Crystal; Symmetry; Case; Functional; Remark; Result; measured
Cu8Fe2O5(PO4)4; C2; -; r2SCAN+U; -; "elastic modulus c11 132 GPa; elastic modulus c12 66.9 GPa; elastic modulus c13 76.9 GPa; elastic modulus c22 179 GPa; elastic modulus c23 83.1 GPa; elastic modulus c33 218 GPa"; -
YCoAg; Cmcm; -; r2SCAN; -; "electric field gradient Vzz at Ag -2.13 ×10²¹ V/m²; η of the EFG at Ag 0.60"; -
K4NiP2S8; P-1; -; r2SCAN+rVV10 shifted to the HSE06 gap; -; "direct absorption onset at α = 1 μm⁻¹ 3.13 eV; calculated blueshift of the absorption onset from the bandgap 0.11 eV; direct absorption onset at α = 10 μm⁻¹ 4.52 eV; α_dir(589 nm) 0.00 per μm; ideal PCE at 0.5 μm absorber thickness (direct transitions only) 2.0 %"; -
Mn2SiO4; Pnma; calculated at 600 K; r2SCAN+U; -; "κL along a 1.4 W/(m K); phonon thermal conductivity along b 2.5 W/(m K); lattice thermal conductivity along the c axis 2.7 W/(m K)"; -
Ni9AuSn2; P-3m1; -; HSE06; -; DOS within ~0.4 eV of EF 0.569 states/eV per atom; -
Ba3(VO)2(PO4)4; P-1; Mn substituting for vanadium (Mn_V); r2SCAN with HSE06 band edges; further charges may be stable; "unpaired-electron count n_unp at a net charge of 0 2; unpaired-electron count n_unp at a net charge of -1 3"; -
cubic BaSnO3; Pm-3m; Dy substituting for Ba (Dy_Ba), optimal growth conditions for forming the defect; r2SCAN with HSE06 band edges; further charges may be stable; defect formation enthalpy with the Fermi energy at midgap -0.10 eV; -
AuAg4Sn; -; (010) film, about 9 Å thick (on the ordered crystal's own axes), with Ga for the outermost Sn; r2SCAN; -; WF 4.14 eV; -
CdI2-type VCl2; -; calculated at 600 K; r2SCAN+U+rVV10; -; "κL 5.6 W/(m K); isotopically pure lattice thermal conductivity 5.7 W/(m K); lattice thermal conductivity at a crystallite size of 100 nm 4.6 W/(m K); lattice heat diffusivity 3.0 mm²/s; CV 1.88 MJ/(m³ K); anharmonic linewidth/frequency (heat-capacity-weighted, %) 2.0"; -
HfPtCu4; F-43m; -; PBEsol; doubtful: two programs disagree under PBEsol; "direction-averaged Drude plasma frequency 2.799 eV; directionally averaged resistivity–mean free path product 27.51 10⁻¹⁶ Ω m²"; -
Mg2ZnO3; Cmc21; F on O's site, site 4a at 0 0.33 0.89, in the growth that favours it most; r2SCAN with HSE06 band edges; -; defect formation enthalpy with the Fermi energy at midgap -0.22 eV; -
scheelite-type SrMoO4; I41/a; -; HSE06; -; formation energy -2.58 eV atom⁻¹; formation enthalpy -370 kcal/mol, or -2.67 eV/atom (298 K)
Rb2LiScH6; Fm-3m; -; r2SCAN; -; volume per atom 15.2 Å3/atom; -
YMg2PaS6; R3; -; r2SCAN; -; "energy above hull (E_hull) 39 meV per atom; cohesive energy Ec 5.02 eV atom⁻¹; crystallographic density Dx 4.04 g cm⁻³; E_form (SOC) -1.859 eV atom⁻¹"; -
La3Ni2P2N3; I4/mmm; -; r2SCAN; -; (ρλ)_max (worst transport axis) 117 ×10⁻¹⁶ Ω m²; -
Ni3SnO5; Pca21; -; r2SCAN+U+rVV10; -; volume per atom 10.1 Å3/atom; -
Fm-3m LiF(100) on F-43m BAs(110); -; -; r2SCAN+rVV10; -; "ideal work of separation 0.225 J m-2; shortest interatomic distance across the interface 2.99 angstrom; dipole potential step across the interface -0.308 eV"; -
TiPtAl; P-62c; -; r2SCAN; -; "width of the hyperbolic region 0.00 eV; absorptive part ε2 of the interband dielectric function averaged from 800 to 2500 nm 38"; -
Pb2O3; Cmcm; -; r2SCAN + spin-orbit coupling; The undoped crystal's own electrons and holes change the coefficient by 10 μV/K or more up to 10¹⁸ per cm³ at 900 K, and the second set's often at heavier doping and lower temperature too. Those values hang on the gap, and on giving electrons and holes the same relaxation time. r2SCAN usually makes a gap too narrow. HSE06 gives these bands a gap of 1.86 eV; thermopower S (undoped, T = 900 K) -449 μV K⁻¹; -
Ti2CrCo; P4/mmm; -; r2SCAN; -; "real part ε1 of the complex permittivity for 633 nm light 5.0; imaginary relative permittivity (2nk) at 633 nm 24"; -
Tl3PS4; Pnma; -; r2SCAN+rVV10; -; "Tl a-axis RMS displacement at 298 K 0.170 angstrom; u_rms(Tl) along b at 298 K 0.206 angstrom; rms displacement of Tl along c at 298 K 0.175 angstrom; P a-axis RMS displacement at 298 K 0.121 angstrom; u_rms(P) along b at 298 K 0.154 angstrom; rms displacement of P along c at 298 K 0.127 angstrom"; -
YCrTeO6; P-31c; -; r2SCAN+U; -; net magnetization 0.00 μ_B/atom; -
ScNi3Ge2; P6/mmm; -; r2SCAN; -; "nearest-neighbour Ni–Ge distance 2.37 angstrom; nearest-neighbour Sc–Ge distance 2.93 angstrom"; -
Ti3CoNi2; P-3m1; -; r2SCAN + spin-orbit coupling; -; magnetic polarization J (spin only) 0.20 T; -
Ba2CePtO6; Fm-3m; -; r2SCAN; -; "averaged Ba self-IFC 78 N/m; averaged Ce self-IFC 344 N/m; averaged Pt self-IFC 649 N/m; averaged O self-IFC 169 N/m"; -
C18H7F5; C2/c; -; r2SCAN+rVV10; -; "occupation n_2p per C atom 2.6; mean energy of the filled carbon 2p states measured from the valence band edge -5.20 eV; occupation n_1s per H atom 0.7; mean energy of the filled hydrogen 1s states measured from the valence band edge -5.93 eV; occupation n_2p per F atom 5.1; mean energy of the filled fluorine 2p states measured from the valence band edge -6.92 eV"; -
Fe(110) on SiO2(001) (α-cristobalite structure); -; -; r2SCAN+rVV10 with HSE06 band edges; -; n-type SBH 3.15 eV; -
RbBaAs; P4/nmm; -; PBEsol; -; bulk modulus 18 GPa; -
Mg4In3Sn2; P-1; -; r2SCAN; -; "absorption cross section per particle volume (C_abs/V) for a small sphere immersed in water, 400 to 700 nm 6.0 μm²/μm³; absorption cross section per particle volume (C_abs/V) for a small sphere immersed in water, 700 to 1350 nm 1.9 μm²/μm³"; -
TaCr2B6; P6/mmm; -; r2SCAN; -; net magnetization 0.00 μ_B/atom; -
Fe3Co4Ga; P4/mmm; -; r2SCAN; -; "imaginary part of the interband dielectric function at 3 eV 19; imaginary part of the interband dielectric function at 5 eV 5.3"; -
Tl2MgVF6; Fm-3m; -; r2SCAN+U; -; "electric field gradient Vzz at Tl 0.00 ×10²¹ V/m²; electric field gradient Vzz at Mg 0.00 ×10²¹ V/m²; electric field gradient Vzz at V 0.00 ×10²¹ V/m²; electric field gradient Vzz at F 5.82 ×10²¹ V/m²; η of the EFG at F 0.00"; -